With r²SCAN, we obtain for Sc2TiPd9 [P4/mmm] an intensity reflection coefficient at 450 nm of 62 %, an intensity reflection coefficient at 550 nm of 56 %, an intensity reflection coefficient at 633 nm of 59 % and an intensity reflection coefficient at 650 nm of 60 %.

Calculations on Ca2Ni3CuP4 [P-4m2] with r²SCAN yield an intensity reflection coefficient at 450 nm of 26 %, an intensity reflection coefficient at 550 nm of 43 %, an intensity reflection coefficient at 633 nm of 55 % and an intensity reflection coefficient at 650 nm of 56 %.